Al3 Nb2 Pd1 in No. 194
functional: r²SCAN
volume of the conventional unit cell: 187.2 Å³
number of formula units Z: 2

As2 Co1 U1 in No. 129
functional: CHGNet 0.3.0 (machine-learned potential)
volume of the unit cell: 141.1 Å³
number of formula units Z: 2

alpha-GeSe in Pnma
functional: rev-vdW-DF2
cell volume V: 188.7 Å³
number of atoms in the cell: 8

Ge1 In2 Na2 Se6 in No. 9
functional: r²SCAN
volume of the conventional unit cell (Z = 4): 1287 Å³

BaAg2Ga in R-3m
functional: MACE-MPA-0 (machine-learned potential)
volume of the conventional unit cell (hexagonal axes, 12 atoms): 329.1 Å³
volume per atom: 27.43 Å³

Ta8PdPt in P-1
functional: PET-MAD-S 1.6 (machine-learned potential)
cell volume: 174.1 Å³
number of formula units Z: 1
volume per atom: 17.41 Å³

FeRh4Si2 in R-3m
functional: r²SCAN
unit cell volume (hexagonal axes): 286.2 Å³
number of atoms in the cell: 21

Cu1 S2 Y1 in No. 12
functional: SevenNet-l3i5 (machine-learned potential)
unit-cell volume: 330.8 Å³
number of formula units Z: 4

Ir1 Mg1 Sn1 in No. 216
functional: r²SCAN
cell volume: 242.5 Å³
number of formula units Z: 4

Cl3 F3 Tl2 V1 in No. 42
functional: GGA-PBEsol
conventional cell volume (Z = 4): 792.9 Å³

Ag1 Cr4 Mn1 Se8 in No. 216
functional: PET-OMat-S (machine-learned potential)
conventional cell volume: 1215 Å³
number of formula units Z: 4
volume per atom: 21.70 Å³

Li2AuAgZn2 in P-6m2
functional: GGA-PBE
cell volume: 97.00 Å³
number of formula units Z: 1

3C-silver
functional: optB86b-vdW
volume of the conventional unit cell: 68.45 Å³
number of atoms in the cell: 4
volume per atom: 17.11 Å³

Al1 C1 Dy3 in No. 221
functional: r²SCAN+rVV10
unit-cell volume: 114.8 Å³
number of atoms in the cell: 5
volume per atom: 22.95 Å³

Hf1 Pt1 Sn1 in No. 216
functional: MACE-MPA-0 (a learned potential that was trained on PBE), at its own relaxed structure and not DFT's
unit cell volume: 259.6 Å³
number of formula units Z: 4
volume per atom: 21.63 Å³

Ir2 Ni1 Se4 in No. 12
functional: GGA-PBEsol
unit-cell volume (14 atoms): 247.3 Å³

O6 Si2 Sn1 in No. 5
functional: PET-MAD-S 1.6 (machine-learned potential)
unit cell volume: 256.7 Å³
number of atoms in the cell: 18

Pd1 S3 Si1 in No. 12
functional: rVV10
conventional cell volume (Z = 4): 424.2 Å³
volume per atom: 21.21 Å³

C2 Hf5 N3 in No. 166
functional: r²SCAN
unit cell volume (hexagonal axes, Z = 3): 359.1 Å³

Ni1 Sb1 Sn1 in No. 166
functional: GGA-PBEsol
conventional cell volume (hexagonal axes, Z = 6): 368.2 Å³

Po2 Te1 in No. 5
functional: optB86b-vdW
unit-cell volume: 215.6 Å³
number of formula units Z: 2

fluorite-type nickel disilicide
functional: GFN1-xTB (tight binding)
unit-cell volume: 179.5 Å³
number of atoms in the cell: 12

Heusler TiCo2Sn in Fm-3m
functional: PET-OMat-S (machine-learned potential)
unit cell volume: 225.3 Å³
number of atoms in the cell: 16
volume per atom: 14.08 Å³

InSb2 in P6/mmm
functional: GGA-PBEsol
cell volume (Z = 1): 80.56 Å³

iron tetrafluoride (FeF4) in No. 43
functional: r²SCAN+U
volume of the unit cell (40 atoms): 481.6 Å³

PNH2F2 in P21/c
functional: r²SCAN+D4
volume of the unit cell: 277.7 Å³
number of formula units Z: 4
volume per atom: 11.57 Å³

Al2 Co2 Ge1 Si1 in No. 74
functional: r²SCAN+rVV10
cell volume: 325.2 Å³
number of formula units Z: 4

Ba1 Cl6 Mg1 Tl2 in No. 148
functional: GAM
cell volume (hexagonal axes, 30 atoms): 965.2 Å³

Co3 O5 Zr1 in No. 14
functional: r²SCAN+U+rVV10
unit cell volume (72 atoms): 775.4 Å³

Cu4 Pd1 Sn1 in No. 216
functional: PET-OMAD-S (machine-learned potential)
unit cell volume: 321.4 Å³
number of formula units Z: 4

Zn4SSe3 in I-42m
functional: HSE
cell volume V: 357.2 Å³
number of atoms in the cell: 16

GeBr2 in P-3m1
functional: rev-vdW-DF2
unit cell volume (3 atoms): 88.24 Å³